Q: What does r²SCAN with hybrid band edges give for a film of a-BeSiO3 on GaN (remark: a learned potential made the glass; this method failed a lab check: barrier for electrons)?
A: The electron barrier is 4.298 eV.

Q: What does r²SCAN with hybrid band edges give for a film of a-Al0.5Ta0.5O1.22N0.52 on GaN (remark: a learned potential made the glass; this method failed a lab check: barrier for electrons)?
A: The electron barrier is 1.18 eV.

Task: estimate the r²SCAN+rVV10 with HSE06 band edges result for a PdSi(101)/Zn2V2O7(111) Schottky contact (remark: this method failed a lab check: a barrier's change between two metals on one substrate).
Answer: electron barrier 0.362 eV and hole barrier 3.09 eV

Task: estimate the r²SCAN+rVV10 with HSE06 band edges result for a MoGe2(001)/SrS(100) Schottky contact (remark: this method failed a lab check: a barrier's change between two metals on one substrate).
Answer: electron barrier 1.09 eV and hole barrier 2.32 eV

Task: estimate the r²SCAN+rVV10 with HSE06 band edges result for a TaTe2(20-1)/tetragonal ZrO2(101) Schottky contact (remark: this method failed a lab check: a barrier's change between two metals on one substrate).
Answer: electron barrier 2.85 eV and hole barrier 2.84 eV

Task: estimate the r²SCAN with HSE06 band edges result for HfMo2 on ZnSe(001) (remark: this method failed its lab check).
Answer: electron barrier 0.94 eV and hole barrier 1.35 eV

Q: What does r²SCAN+rVV10 with HSE06 band edges give for a TiAl3(112)/MgB7(011) Schottky contact (remark: this method failed a lab check: a barrier's change between two metals on one substrate)?
A: The electron barrier is 1.12 eV and the hole barrier is 1.03 eV.

Q: What does r²SCAN with HSE06 band edges give for the Ti2Pd–4H-SiC(000-1) interface (remark: this method failed its lab check)?
A: The electron barrier is 0.97 eV and the hole barrier is 2.17 eV.

Task: estimate the r²SCAN+rVV10 with HSE06 band edges result for a PtSe2(0001)/CsS(010) Schottky contact (remark: this method failed a lab check: a barrier's change between two metals on one substrate).
Answer: electron barrier 2.28 eV and hole barrier 0.428 eV

Task: estimate the r²SCAN with HSE06 band edges result for the ScSe–3C-SiC(110) interface (remark: this method failed its lab check).
Answer: electron barrier 0.46 eV and hole barrier 1.76 eV

Task: estimate the r²SCAN+rVV10 with HSE06 band edges result for Im-3m Mo(110) on F-43m ZnS(110) (remark: this method failed a lab check: a barrier's change between two metals on one substrate).
Answer: electron barrier 0.823 eV and hole barrier 2.58 eV

Task: estimate the r²SCAN with HSE06 band edges result for the Y2C–diamond(111) interface (remark: this method failed its lab check).
Answer: electron barrier 3.83 eV and hole barrier 1.46 eV

Task: estimate the r²SCAN+rVV10 with HSE06 band edges result for Fm-3m YP(100) on P21/c SrNb2O6(011) (remark: this method failed a lab check: a barrier's change between two metals on one substrate).
Answer: electron barrier 0.71 eV and hole barrier 3.80 eV

Task: estimate the r²SCAN+rVV10 with HSE06 band edges result for Pm-3m NbIr3(111) on R-3 MgPSe3(0001) (remark: this method failed a lab check: a barrier's change between two metals on one substrate).
Answer: electron barrier 1.54 eV and hole barrier 1.46 eV

Task: estimate the r²SCAN+rVV10 with HSE06 band edges result for a TiB2(0001)/Cu2MgSiS4(010) Schottky contact, coincidence cell 2 (remark: this method failed a lab check: a barrier's change between two metals on one substrate).
Answer: electron barrier 1.58 eV and hole barrier 1.52 eV

Task: estimate the r²SCAN+rVV10 with HSE06 band edges result for Cu3Au(111) on LaOCl(001) (matlockite structure).
Answer: electron barrier 2.10 eV